Calculated properties

HSE06 predicts that Ag3NpI2Br6 [C2/m] has a computed energy band gap of 0.00 eV.
r2SCAN gives the NbH (111) surface [Cccm] (H termination above 2 Nb) a H surface-atom displacement along the outward normal, referenced to the slab center of 0.21 Å.
r²SCAN + SOC gives MgHgCd2Se4 [I-42m] (remark: The undoped crystal's own electrons and holes change the coefficient by 10 μV/K or more up to 10¹⁸ per cm³ at 900 K, and the second set's often at heavier doping and lower temperature too. Those values hang on the gap, and on giving electrons and holes the same relaxation time. r2SCAN usually makes a gap too narrow. HSE06 gives these bands a gap of 1.50 eV) an undoped thermopower S at 600 K with relaxation time inversely proportional to the DOS of -874 μV/K and an undoped thermopower S at 900 K with relaxation time inversely proportional to the DOS of -575 μV/K.
r²SCAN+rVV10 gives C12H12B2N4 [P21/c] a formation energy from the elements of -0.16 eV atom⁻¹.
HSE06 gives Mg_Si–Va_Si in 4H-SiC [P63mc] (remark: Mg_Si–v_Si(-2) can rearrange into a lower defect; Mg_Si–v_Si can rearrange into a lower defect; v_Si can rearrange into a lower defect) a pairing energy ((Mg_Si–Va_Si)′′ formed from Mg_Si′′ + Va_Si^×, energy cost of separating the pair) of -0.18 eV.
r2SCAN gives Y4PdS3 [Cmmm] (remark: metallic, and in good metals electrons carry most of the heat) a ratio of bulk modulus to shear modulus of 1.92, a P-wave velocity V_P of 5.29 km/s, a shear wave velocity of 2.93 km/s, a v_m of 3.27 km/s, a Debye temperature of 347 K and a lower limit of lattice thermal conductivity of 0.79 W/m·K.
r2SCAN predicts that MgAg3ZnGa [P21/m] has a mean density of states in a window of roughly ±0.4 eV centred on E_F of 0.262 states/eV per atom.
r²SCAN+U predicts that NaBa2CeF8 [I-4m2] has a VBM offset between the two spin channels of 4.32 eV and an energy separation between the spin-up and spin-down conduction band minima of 0.81 eV.